Within r2SCAN+rVV10, a ZrSiSe contact to 1L GaS is found to have an unrelaxed work of separation W_sep of 0.244 J m⁻², an interlayer distance of 3.43 Å, a WF of the contact of 4.89 eV and a VL shift on addition of the two-dimensional layer of -0.00945 eV.
an Al(100) contact to 1L SnS2 was studied in r2SCAN+rVV10 (remark: the sheet didn't stay whole), where its unrelaxed work of separation W_sep equals 7.218 J m⁻², its interlayer distance equals 1.297 Å, its WF of the contact equals 4.363 eV and its VL shift on addition of the two-dimensional layer equals 0.677 eV.
Within r2SCAN+rVV10, a Cd(0001) contact to 1L MoS2 is found to have an unrelaxed work of separation W_sep of 0.506 J m⁻², an interlayer distance of 3.115 Å, a WF of the contact of 3.849 eV and a VL shift on addition of the two-dimensional layer of 0.621 eV.
a VS2 contact to 1L WSe2 was studied in r2SCAN+rVV10, where its unrelaxed work of separation W_sep equals 0.325 J m⁻², its interlayer distance equals 3.33 Å, its WF of the contact equals 5.68 eV and its VL shift on addition of the two-dimensional layer equals -0.439 eV.
a Pb(111) contact to 1L WSe2 was studied in r2SCAN+rVV10, where its unrelaxed work of separation W_sep equals 0.398 J m⁻², its interlayer distance equals 3.416 Å and its WF of the contact equals 3.738 eV.
Within r2SCAN+rVV10, monolayer α-In2Se3 (octahedral In down) on Au(111) is found to have an unrelaxed work of separation W_sep of 0.713 J m⁻², an interlayer distance of 2.59 Å, a WF of the contact of 5.18 eV and a VL shift on addition of the two-dimensional layer of -1.29 eV.
a RuAl(110) contact to 1L α-In2Se3 (tetrahedral In down) was studied in r2SCAN+rVV10 (remark: the sheet didn't stay whole), where its unrelaxed work of separation W_sep equals 2.96 J m⁻², its interlayer distance equals 2.13 Å, its WF of the contact equals 4.83 eV and its VL shift on addition of the two-dimensional layer equals 0.310 eV.
a ZrSiSe contact to 1L BiOBr was studied in r2SCAN+rVV10, where its unrelaxed work of separation W_sep equals 0.225 J m⁻², its interlayer distance equals 3.42 Å, its WF of the contact equals 4.91 eV and its VL shift on addition of the two-dimensional layer equals -0.0277 eV.